We ran r2SCAN on Y2CoAuC (P4/mmm) and found that its distance to the convex hull is 0.0 meV/atom, its cohesive energy of the solid is 5.41 eV atom⁻¹, its density of states at the Fermi level is 0.41 per eV per atom, its bare Sommerfeld coefficient is 4.80 mJ/(mol K²), its density ρ is 8.14 g/cm^3 and its ΔHf (incl. SOC) is -0.615 eV atom⁻¹.
We ran r2SCAN on Sr2MgAu3Zn4 (P-4m2) and found that its distance to the convex hull is 51 meV/atom, its cohesive energy of the solid is 2.63 eV atom⁻¹, its density of states at the Fermi level is 0.50 per eV per atom, its bare Sommerfeld coefficient is 11.8 mJ/(mol K²), its density ρ is 8.17 g/cm^3 and its ΔHf (incl. SOC) is -0.500 eV atom⁻¹.
When Pd5Pt2Cu (Immm) is calculated with r2SCAN, the distance to the convex hull is 0.0 meV/atom, the cohesive energy of the solid is 4.54 eV atom⁻¹, the density of states at the Fermi level is 1.54 per eV per atom, the bare Sommerfeld coefficient is 29.12 mJ/(mol K²), the density ρ is 14 g/cm^3 and the ΔHf (incl. SOC) is -0.072 eV atom⁻¹.
When Li2Ce2As2O (I4/mmm) is calculated with r2SCAN, the distance to the convex hull is 30 meV/atom, the cohesive energy of the solid is 4.64 eV atom⁻¹, the density of states at the Fermi level is 0.48 per eV per atom, the bare Sommerfeld coefficient is 7.91 mJ/(mol K²) and the density ρ is 5.49 g/cm^3.
We ran r2SCAN on ScTa4Mn5 (P4/mmm) and found that its distance to the convex hull is 75 meV/atom, its cohesive energy of the solid is 5.25 eV atom⁻¹, its density of states at the Fermi level is 0.55 per eV per atom, its bare Sommerfeld coefficient is 13.0 mJ/(mol K²), its density ρ is 11.32 g/cm^3 and its ΔHf (incl. SOC) is -0.061 eV atom⁻¹.
When In3Te (P63/mmc) is calculated with r2SCAN+rVV10, the distance to the convex hull is 169 meV/atom, the cohesive energy of the solid is 2.66 eV atom⁻¹, the density of states at the Fermi level is 0.38 per eV per atom, the bare Sommerfeld coefficient is 3.60 mJ/(mol K²), the density ρ is 6.84 g/cm^3 and the ΔHf (incl. SOC) is -0.047 eV atom⁻¹.
We ran r2SCAN on Ti2ReZn (P4/mmm) and found that its distance to the convex hull is 0.0 meV/atom, its cohesive energy of the solid is 5.01 eV atom⁻¹, its density of states at the Fermi level is 0.62 per eV per atom, its bare Sommerfeld coefficient is 5.84 mJ/(mol K²), its density ρ is 9.47 g/cm^3 and its ΔHf (incl. SOC) is -0.398 eV atom⁻¹.
When Zr3Pd12In (P4/mmm) is calculated with r2SCAN, the distance to the convex hull is 0.0 meV/atom, the cohesive energy of the solid is 5.07 eV atom⁻¹, the density of states at the Fermi level is 0.15 per eV per atom, the bare Sommerfeld coefficient is 5.6 mJ/(mol K²) and the density ρ is 10.82 g/cm^3.